First-principles data

r2SCAN meta-GGA run on LaZnSn in P63/mmc, No. 194 finished: unit cell volume = 315.5 Å³, number of atoms in the cell = 12
WC run on MoRu2RhAl2 in P4mm finished: unit cell volume (Z = 1) = 82.38 Å³
GGA-PBE run on calcite-type VBO3 in R-3c, No. 167 finished: unit cell volume (hexagonal axes) = 273.0 Å³, number of formula units Z = 6
r2SCAN+SOC run on ScTiIr in P-62m, No. 189 finished: unit cell volume = 162.4 Å³, number of atoms in the cell = 9
r2SCAN meta-GGA run on BaLaCuSe3 in Cmcm finished: unit cell volume = 674.8 Å³, number of formula units Z = 4, volume per atom = 28.12 Å³
MACE-MPA-0 (machine-learned potential) run on ScY2InO6 in R3, No. 146 finished: unit cell volume (hexagonal axes) = 410.7 Å³, number of atoms in the cell = 30
r2SCAN meta-GGA run on Zn3Ga2Te6 in C2 finished: unit cell volume (22 atoms) = 659.1 Å³
rev-vdW-DF2 run on AlN in P-6m2, No. 187 finished: unit cell volume (4 atoms) = 47.53 Å³